Simulation summary

formula, space group, method, NLO coefficient d_powder [pm/V], maximum SHG coefficient d for parallel pump and harmonic polarizations [pm/V], Miller δ [pm/V]
AsTeSe2, "P1, no. 1", DFT (r2SCAN), 47.9, 81.7, 0.133
Ga2S3, "I4_1md, no. 109", DFT (r2SCAN), 2.91, 6.57, 0.058
GeO2, "C2, no. 5", DFT (r2SCAN), 1.16, 1.80, 0.279
wurtzite CdSe, -, DFT (r2SCAN), 16.3, 31.5, 0.106
RbGeIO6, "P312, no. 149", DFT (r2SCAN), 0.78, 1.14, 0.120
Be2SnGeP4, "I-4, no. 82", DFT (r2SCAN), 26.9, 36.8, 0.040
ZnBeSi2N4, I-4, DFT (r2SCAN), 2.11, 2.89, 0.045
β-PbTeO3, -, DFT (r2SCAN), 1.03, 1.22, 0.017